First-principles data

## sinoite (Si2N2O), V_N-Al_Si pair
PBE0 results
remark: Al_Si–v_N can rearrange into a lower defect; v_N can rearrange into a lower defect
E_b (Al_Si′ + V_N^• -> (Al_Si–V_N)^×, positive if bound): 1.75 eV
E_b (Al_Si′ + V_N′ -> (Al_Si–V_N)′′, positive if bound): -0.57 eV